When Au8In3Ga2 (C2/m, #12) is calculated with DFT-r2SCAN, the absorption cross section per unit volume of a small sphere in water from 400 to 700 nm is 14 μm²/μm³ and the absorption cross section per unit volume of a small sphere in water from 700 to 1350 nm is 2.5 μm²/μm³. We ran r2SCAN + SOC on p-type transport in BaInAlF6 (P3m1, #156) and found that its maximum PF/τ at 300 K is 23 ×10¹⁰ W/(m K² s), its maximum PF/τ at 600 K is 44 ×10¹⁰ W/(m K² s) and its maximum PF/τ at 900 K is 53 ×10¹⁰ W/(m K² s). When p-type transport in CoSc7Cl12 (R-3, #148) is calculated with HSE06 + SOC, the thermopower at 300 K for a doping level of 1e+18 cm⁻³ is 709 uV/K, the thermopower at 300 K for a doping level of 1e+19 cm⁻³ is 511 uV/K, the thermopower at 300 K for a doping level of 1e+20 cm⁻³ is 313 uV/K and the thermopower at 300 K for a doping level of 1e+21 cm⁻³ is 116 uV/K. We ran DFT-r2SCAN on the 119Sn Mössbauer spectrum of Nb2RhIrSn2 (Pm) and found that its average Mössbauer isomer shift (IS) referenced to CaSnO3 or SnO2 is 1.42 mm/s.